Compound; Space group; System; Method; Remark; Result
orthorhombic RhPd14Sn; Amm2, No. 38; -; r2SCAN; -; "Rh spin moment magnitude (with SOC) 0.86 μB; total spin moment M_spin with spin–orbit coupling (SOC) 4.16 μB per formula unit"
monoclinic C8H8O3S; P21/c, No. 14; -; r2SCAN+rVV10; -; "principal EFG component Vzz at the S site -1.92 ×10²¹ V/m²; sulfur electric field gradient (EFG) asymmetry parameter 0.17; S NQCC (absolute value) 3.23 MHz; highest nuclear quadrupole resonance frequency of sulfur 1.62 MHz"
rutile SnO2; -; F_O-In_Sn; r2SCAN; -; "lowest calculated energy vs. the NN pair (charge 0, separation 3.61 Å) 0.40 eV; lowest calculated energy vs. the NN pair (charge 0, separation 3.81 Å) 0.34 eV; lowest calculated energy vs. the NN pair (charge 0, separation 4.26 Å) 0.42 eV; lowest calculated energy vs. the NN pair (charge 0, separation 4.67 Å) 0.32 eV; lowest calculated energy vs. the NN pair (charge 0, separation 4.83 Å) 0.40 eV"
WIr on GaN(000-1); -; -; r2SCAN with HSE06 band edges; this method failed its lab check; "electron Schottky barrier 1.48 eV; hole Schottky barrier 1.68 eV"
triclinic C16H20Br6N6O2Re; P-1, No. 2; -; r2SCAN+rVV10; -; E_f -0.15 eV atom⁻¹
tetragonal ScMgPt5Si2; P4/mmm, No. 123; -; r2SCAN; -; "unscreened Drude plasma frequency ħω_p 3.45 eV; minimum unscreened plasma energy over polarizations 3.30 eV; position of the lowest plasmon resonance 17.42 eV; LSPR quality factor −ε′/ε″ (λ = 633 nm) 0.52; solar absorptance at zero transmittance 37 %; T_lum (film thickness 10 nm) 22 %"
monoclinic Mg8Pt2Ag; C2/m, No. 12; -; r2SCAN; -; "n(Pt 5d) per atom summed over filled states 9.6; normalized first moment of the occupied Pt 5d projected density of states about EF -3.54 eV; n(Ag 4d) per atom summed over filled states 9.9; normalized first moment of the occupied Ag 4d projected density of states about EF -5.15 eV"
CaLaCo4As4; P4/mmm; -; r2SCAN; -; "net magnetization 0.26 T; spin polarisation at the Fermi level -13 %"
hexagonal NbTe2; P63/mmc, No. 194; layer: kind 1 of 2; r2SCAN+rVV10; -; "layer thickness between outermost atomic planes 3.65 Å; single-layer strain on separation from the parent crystal -0.5 %; centre-to-centre layer separation in the crystal 6.89 Å; shortest interlayer contact 3.90 Å"
amorphous Al0.89La0.11O0.7N0.53; -; -; r2SCAN+rVV10; "a learned potential made the glass; this method failed its lab check; its conductivities tend to be low"; "harmonic Allen-Feldman heat conductivity at 300 K 1.20 W m-1 K-1; α(300 K) 0.524 mm²/s"
orthorhombic LiH2AsO4; Pna21, No. 33; -; r2SCAN; -; constant-volume specific heat (Cv, 298 K) 0.769 J/g·K
orthorhombic La2FeN3; Immm, No. 71; -; r2SCAN; -; "hole effective mass along the c axis 0.88 mₑ; effective mass of holes in the a direction 1.4 mₑ; effective mass of holes in the b direction 2.9 mₑ"
Pb2CdSnS4; R3m; -; PBEsol; doubtful: the gap is so narrow that the bands may be inverted; me* 0.16 mₑ
orthorhombic Sn2Pb2CGe3; Pmm2, No. 25; -; MACE-MPA-0 (machine-learned potential); -; volume 26.6 Å³/atom
tetragonal NaSnSbBr6; P42nm, No. 102; -; r2SCAN+rVV10; -; volume 33.5 Å³/atom
rhombohedral Nb3Mo3Al2; R32, No. 155; -; r2SCAN; -; "shear elastic modulus 92 GPa; Young's modulus E 240 GPa"